Calculated properties

* Li5GaN4 (I-4m2): DFT (r2SCAN) net spin moment 0.00 Bohr magnetons per atom
* ZrTiAs2 (P63mc): DFT (r2SCAN) net spin moment 0.00 Bohr magnetons per atom